Simulation summary

- monoclinic Cl1 O8 Pb2 Se2 V1 (P2₁, monoclinic): r2SCAN, of the electrons alone, at long wavelengths refractive index 2.143, birefringence 0.225